Simulation summary

Calculations on Th2Pd2In (P4/mbm) with DFT (r2SCAN) yield an energy above the hull (EAH) of 0.0 meV per atom, an atomisation energy per atom of 5.34 eV atom⁻¹, a total DOS at the Fermi energy of 0.70 per eV per atom, a bare electronic specific heat coefficient γ of 8.25 mJ/(mol K²), a mass density of 10.94 g cm⁻³ and a formation energy per atom including spin-orbit coupling of -0.858 eV atom⁻¹.

Calculations on BiZrHf (I4mm) with DFT (r2SCAN) yield an energy above the hull (EAH) of 61 meV per atom, an atomisation energy per atom of 5.05 eV atom⁻¹, a total DOS at the Fermi energy of 0.59 per eV per atom, a bare electronic specific heat coefficient γ of 4.20 mJ/(mol K²), a mass density of 11.42 g cm⁻³ and a formation energy per atom including spin-orbit coupling of -0.238 eV atom⁻¹.

With DFT (r2SCAN), we obtain for Al3Au2AgY2Ca (Amm2) an energy above the hull (EAH) of 44 meV per atom, an atomisation energy per atom of 4.09 eV atom⁻¹, a total DOS at the Fermi energy of 0.53 per eV per atom, a bare electronic specific heat coefficient γ of 11.25 mJ/(mol K²), a mass density of 7.01 g cm⁻³ and a formation energy per atom including spin-orbit coupling of -0.689 eV atom⁻¹.

Calculations on AlGa2Cu2Ba (Cmcm) with DFT (r2SCAN) yield an energy above the hull (EAH) of 31 meV per atom, an atomisation energy per atom of 3.56 eV atom⁻¹, a total DOS at the Fermi energy of 0.23 per eV per atom, a bare electronic specific heat coefficient γ of 3.18 mJ/(mol K²) and a mass density of 6.38 g cm⁻³.

Calculations on Ca2Rh5GaP2 (P4/mbm) with DFT (r2SCAN) yield an energy above the hull (EAH) of 36 meV per atom, an atomisation energy per atom of 4.96 eV atom⁻¹, a total DOS at the Fermi energy of 0.26 per eV per atom, a bare electronic specific heat coefficient γ of 6.1 mJ/(mol K²) and a mass density of 7.72 g cm⁻³.

With DFT (r2SCAN), we obtain for Al3Ag2Y2 (Cmcm) an energy above the hull (EAH) of 90 meV per atom, an atomisation energy per atom of 3.92 eV atom⁻¹, a total DOS at the Fermi energy of 0.61 per eV per atom, a bare electronic specific heat coefficient γ of 10.15 mJ/(mol K²) and a mass density of 5.30 g cm⁻³.

Calculations on Zn3CuCa3 (C2/m) with DFT (r2SCAN) yield an energy above the hull (EAH) of 11 meV per atom, an atomisation energy per atom of 2.31 eV atom⁻¹, a total DOS at the Fermi energy of 0.64 per eV per atom, a bare electronic specific heat coefficient γ of 10.57 mJ/(mol K²) and a mass density of 3.88 g cm⁻³.

Calculations on BaMgAgAu (R3m) with DFT (r2SCAN) yield an energy above the hull (EAH) of 28 meV per atom, an atomisation energy per atom of 3.00 eV atom⁻¹, a total DOS at the Fermi energy of 0.53 per eV per atom, a bare electronic specific heat coefficient γ of 4.96 mJ/(mol K²), a mass density of 6.99 g cm⁻³ and a formation energy per atom including spin-orbit coupling of -0.492 eV atom⁻¹.

Calculations on Ti2CrNa2Te6 (P-1) with r²SCAN+rVV10 yield an energy above the hull (EAH) of 22 meV per atom, an atomisation energy per atom of 3.64 eV atom⁻¹, a total DOS at the Fermi energy of 0.05 per eV per atom, a bare electronic specific heat coefficient γ of 1.3 mJ/(mol K²), a mass density of 5.21 g cm⁻³ and a formation energy per atom including spin-orbit coupling of -0.829 eV atom⁻¹.

With DFT (r2SCAN), we obtain for HoTiGe (P4/nmm) an energy above the hull (EAH) of 0.0 meV per atom, a total DOS at the Fermi energy of 0.38 per eV per atom, a bare electronic specific heat coefficient γ of 2.67 mJ/(mol K²), a mass density of 7.63 g cm⁻³ and a total magnetic moment without the 4f contribution of 0.49 μB per formula unit.

With DFT (r2SCAN), we obtain for Fe9V2Zr (R-3m) an energy above the hull (EAH) of 105 meV per atom, an atomisation energy per atom of 4.78 eV atom⁻¹, a total DOS at the Fermi energy of 0.50 per eV per atom, a bare electronic specific heat coefficient γ of 14.2 mJ/(mol K²) and a mass density of 7.24 g cm⁻³.

With DFT (r2SCAN), we obtain for GaSrSi (P-6m2) an energy above the hull (EAH) of 0.0 meV per atom, an atomisation energy per atom of 3.65 eV atom⁻¹, a total DOS at the Fermi energy of 0.32 per eV per atom, a bare electronic specific heat coefficient γ of 2.28 mJ/(mol K²) and a mass density of 4.30 g cm⁻³.